Compound  Space group  System  Method  Result
ZnN<sub>4</sub>H<sub>8</sub>Cl<sub>2</sub>  C2/m  selenium replacing chlorine (Se<sub>Cl</sub>), on 1 of 6 sublattice sites  r2SCAN+D4  energy of substitution 3.21 eV
CdZn5Se4Te2  P31m  +1.6% biaxial strain in the (0001) plane  Stillinger-Weber (force field)  mean atomic volume 26.0 Å³/atom